Computed values

Ba3Dy2P4S16 (space group No. 60) by BEEF-vdW => energy of formation -1.23 eV/atom
Ag2Ga2Se3S (space group No. 5) by r²SCAN's bands fitted to HSE06's (with spin-orbit coupling) => band gap of the bands used, in HSE06 with spin-orbit coupling 1.61 eV
Cd4SSeTe2 (space group No. 8) by DFT-PBEsol => lowest optical phonon at the zone centre (negative if imaginary) 28.95 cm⁻¹
Sc7P3 (space group No. 186) by DFT-r2SCAN (remark: metallic, and in good metals electrons carry most of the heat) => bulk over shear modulus 1.76, longitudinal sound speed 6.62 km/s, transverse sound speed 3.77 km/s, mean sound speed 4.19 km/s, Debye temperature 461 K, minimum lattice thermal conductivity 1.1 W/(m K)
SrPdZrTe3 (space group No. 11) by r²SCAN+rVV10 => energy of formation -1.24 eV/atom
GdCuCd7Zn7Te8Se8 (space group Cm), (31-1) surface by r²SCAN+rVV10 => surface energy 0.47 J/m2
Fe2Al (space group No. 141), (110) surface, 7.6 Å thick layer by DFT-HSE06 => work function 3.86 eV
Ba2Pt3CuSn4 (space group No. 115) by optB86b-vdW => density of states within about 0.2 eV of the Fermi level 0.514 states/eV per atom
Zr4RuSi4 (space group No. 12) by DFT-r2SCAN => shear modulus 102 GPa, Young's modulus 253 GPa
BaGdO (space group No. 123) by DFT-r2SCAN => volume 35.0 Å³/atom
Sr2ScNbO6 (space group No. 12), [001]–[010] shear strain: +1.2% by AM05 => computed band gap 2.98 eV
C2H10CdCl4N2 (space group No. 14) by r²SCAN+rVV10 => electron mass within layers 0.56 m_e, electron density of states mass 0.60 m_e, effective density of conduction states at 300 K 1.2e+19 per cm³, distance to the next conduction band 2.24 eV, hole mass 1.5 m_e, hole mass within layers 2.7 m_e